RhO2 (Pbcn) by r2SCAN+rVV10 => plasma frequency anisotropy ωp,mid/ωp,max along the principal axes 0.91, α_sol (flat surface) 62 %, light transmittance τv of a layer of thickness 10 nm under daylight illumination 45 %, localized surface plasmon resonance quality factor −ε1/ε2 at 1550 nm 0.03, optical reflectivity at a wavelength of 1550 nm 58 %, ΔR between polarizations at 1550 nm 17 points
CoAl6 (Cmcm) by r2SCAN+rVV10 => plasma frequency anisotropy ωp,mid/ωp,max along the principal axes 0.86, α_sol (flat surface) 30 %, light transmittance τv of a layer of thickness 10 nm under daylight illumination 12 %, localized surface plasmon resonance quality factor −ε1/ε2 at 633 nm 0.37, optical reflectivity at a wavelength of 633 nm 71 %, ΔR between polarizations at 633 nm 4 points